- AuHfSn (#216): r2SCAN unit cell volume 270.1 Å³, number of formula units Z 4
- KLiO₆Ta₂ (#25): PBE unit cell volume 127.0 Å³, number of formula units Z 1
- Al2Ga2SbAs3 (Pmm2): r2SCAN unit cell volume 194.6 Å³, number of formula units Z 1, volume per atom 24.33 Å³
- Al₂Bi₃In (#156): LDA unit cell volume (6 atoms) 150.2 Å³
- Be₂Re (#227): PBEsol unit cell volume 231.6 Å³, number of formula units Z 8
- Sn (#141): PBE unit cell volume (4 atoms) 147.2 Å³
- Co₃Ge₂Si (#1): r2SCAN unit cell volume (24 atoms) 276.0 Å³, volume per atom 11.50 Å³
- Cs₂O₆PtTl₂ (#12): r2SCAN unit cell volume (Z = 2) 403.0 Å³, volume per atom 18.32 Å³
- PdAuCu2Sn2 (Fmm2): PBE unit cell volume (Z = 4) 430.6 Å³
- AlLaPt₂ (#166): PBE unit cell volume (hexagonal axes, Z = 9) 695.5 Å³
- Co₄Ge₃Si (#146): PBEsol unit cell volume (hexagonal axes) 277.8 Å³, number of formula units Z 3
- Ti3ReNi2 (P4/mmm): r2SCAN unit cell volume 83.80 Å³, number of atoms in the cell 6
- AgBaMg (#129): PBEsol unit cell volume (Z = 2) 180.9 Å³
- Mn₈O₃₃Sb₁₆ (#6): r2SCAN+U unit cell volume (Z = 1) 922.3 Å³
- Ag₃Au₄In₂ (#12): PBEsol unit cell volume 318.3 Å³, number of atoms in the cell 18
- AlBeIrRh (#139): r2SCAN unit cell volume (Z = 4) 193.6 Å³
- AlB₂N₃ (#36): LDA unit cell volume 169.1 Å³, number of atoms in the cell 24
- In₂LaMg₆ (#123): PET-OMat-S (machine-learned potential) unit cell volume (9 atoms) 227.5 Å³
- Ag₃La (#59): r2SCAN unit cell volume (8 atoms) 182.7 Å³
- Cd3Sc2SiO8 (Cm): SevenNet-0 (machine-learned potential) unit cell volume (Z = 2) 366.8 Å³
- ordered GaSb₀.₅As₀.₅ (#156): r2SCAN+rVV10 unit cell volume 102.1 Å³, number of atoms in the cell 4
- ordered Al₀.₅Ga₀.₅P (#156): GFN1-xTB (tight binding) unit cell volume 87.72 Å³, number of atoms in the cell 4
- ClF₃Ti (#12): r2SCAN+rVV10 unit cell volume (20 atoms) 335.8 Å³, volume per atom 16.79 Å³
- CGePbSn (#115): PBE unit cell volume (Z = 2) 193.7 Å³, volume per atom 24.21 Å³